1. FeMnTaGe (space group No. 216): DFT-r2SCAN formation energy relative to the convex hull 171 meV per atom, E_coh 5.01 eV/atom, density 11.95 g/cc, spin-orbit-corrected formation energy per atom -0.085 eV/atom
2. BiEuSrBaO6 (space group No. 2): DFT-r2SCAN formation energy relative to the convex hull 12 meV per atom, E_coh 4.99 eV/atom, density 7.17 g/cc, spin-orbit-corrected formation energy per atom -2.422 eV/atom
3. HgCd2O3 (space group No. 166): r2SCAN+D4 formation enthalpy -1.01 eV/atom
4. ordered Mg0.75Zn0.25Te (space group No. 215), +3% biaxial strain in the (111) plane: HISS calculated lowest direct bandgap 2.765 eV